Simulation summary

Crystal, Theory, Remark, Phonon contribution to the entropy at 300 K [k_B per atom], Zero-point vibrational energy (ZPVE) [meV per atom]
Be23Cu12Ni10Ti14Zr41 amorphous alloy, DFT-r2SCAN, a learned potential made the glass, 3.67, 40.2
a-Si0.68Al0.32OxNy (N/(N+O) = 0.49), r2SCAN+rVV10, a learned potential made the glass, 1.41, 104
amorphous Nb39Hf33Zr28 oxide, r2SCAN+rVV10, a learned potential made the glass, 2.31, 70.1
a-C0.57Si0.24B0.13H0.06 (mass density 2.002 g cm⁻³), r2SCAN+rVV10, a learned potential made the glass, 1.138, 131
Fe7Ta20Zr73 amorphous alloy, DFT-r2SCAN, a learned potential made the glass; some cells are partly ordered, 4.90, 23.3
a-C0.71H0.15Si0.14 (mass density 2.812 g cm⁻³), r2SCAN+rVV10, a learned potential made the glass; the glass is under strong stress, 0.730, 172
Co63Hf14Ni23 amorphous alloy, DFT-r2SCAN, a learned potential made the glass; some cells are partly ordered, 3.86, 33.7
a-Ga0.66In0.34O1.5, r2SCAN+rVV10, a learned potential made the glass, 2.43, 67.6
a-Se95Sn5, r2SCAN+rVV10, a learned potential made the glass, 5.40, 23.9
"a-ZnO-MgO-GeO2 (15 mol% MgO and 11 mol% GeO2, balance ZnO)", r2SCAN+rVV10, a learned potential made the glass, 2.63, 62.9
amorphous Al2O3-doped SiO2 (17.6 mol% Al2O3), r2SCAN+rVV10, a learned potential made the glass, 1.71, 101
"a-SnO2-WO3-MgO (16 mol% WO3 and 13 mol% MgO, balance SnO2)", r2SCAN+rVV10, a learned potential made the glass, 2.36, 70.8